Calculated properties

r2SCAN+rVV10 shifted to the HSE06 gap predicts that La₇HgBr₁₂ (R3̄, rhombohedral) has a 589 nm absorption coefficient due to k-conserving transitions of 11 per μm and a theoretical maximum power conversion efficiency of a 0.5 μm thick solar cell from direct absorption of 0.5 %.
r2SCAN+rVV10 shifted to the HSE06 gap predicts that Ca₃LaSb₃ (P2₁3, cubic) has a 589 nm absorption coefficient due to k-conserving transitions of 34 per μm and a theoretical maximum power conversion efficiency of a 0.5 μm thick solar cell from direct absorption of 30.2 %.